Calculated properties

Q: What does r2SCAN+rVV10 give for Sm2Se2S [Cmcm]?
A: The unit cell volume (Z = 4) is 517.0 Å³.

Task: estimate the DFT-PBEsol result for Pt3Ag7 [Amm2].
Answer: volume of the unit cell (20 atoms) 320.6 Å³

Q: What does GFN1-xTB (tight binding) give for gallium(III) arsenide?
A: The volume of the unit cell is 192.7 Å³ and the number of atoms in the cell is 8.

Q: What does r2SCAN+rVV10 give for Cs3TlPu2Cl9 [C2/m]?
A: The unit cell volume (30 atoms) is 1078 Å³.

Q: What does r2SCAN+U give for CaYNiF7 [P21]?
A: The volume of the conventional unit cell is 1018 Å³, the number of atoms in the cell is 80 and the volume per atom is 12.72 Å³.

Task: estimate the SevenNet-0 (machine-learned potential) result for anti-K2NiF4-type Ca4Bi2O.
Answer: unit-cell volume 380.7 Å³ and number of atoms in the cell 14

Q: What does DFT (r2SCAN) give for Cu4NbPSe3 [R3m]?
A: The unit-cell volume (hexagonal axes) is 526.2 Å³, the number of atoms in the cell is 27 and the volume per atom is 19.49 Å³.

Task: estimate the BEEF-vdW result for Sn2TiO4 [P-3m1].
Answer: unit-cell volume 248.6 Å³ and number of atoms in the cell 14

Q: What does PET-OMat-S (machine-learned potential) give for Zn8Te7S [P3m1]?
A: The volume of the conventional unit cell is 452.2 Å³, the number of atoms in the cell is 16 and the volume per atom is 28.26 Å³.

Task: estimate the r2SCAN+D3(BJ)-ATM result for LaLu3S4F4 [Imm2].
Answer: unit-cell volume (24 atoms) 402.1 Å³ and volume per atom 16.76 Å³

Q: What does DFT-PBEsol give for magnesium metaniobate [P21/c]?
A: The cell volume is 405.7 Å³, the number of atoms in the cell is 36 and the volume per atom is 11.27 Å³.

Task: estimate the PET-OMAD-S (machine-learned potential) result for 3C-SiC [F-43m].
Answer: unit cell volume (8 atoms) 82.78 Å³

Task: estimate the r2SCAN+rVV10 result for MnSb2Se4 [R-3m].
Answer: cell volume V (hexagonal axes) 528.4 Å³ and number of formula units Z 3

Q: What does DFT (r2SCAN) give for In2PbP2 [P63/mmc]?
A: The unit cell volume (Z = 2) is 259.8 Å³.

Q: What does rev-vdW-DF2 give for SnPbSeTe [Pmc21]?
A: The unit-cell volume is 260.1 Å³, the number of formula units Z is 2 and the volume per atom is 32.51 Å³.

Q: What does DFT (LDA) give for GePbC2 [P-6m2]?
A: The conventional cell volume is 67.56 Å³ and the number of atoms in the cell is 4.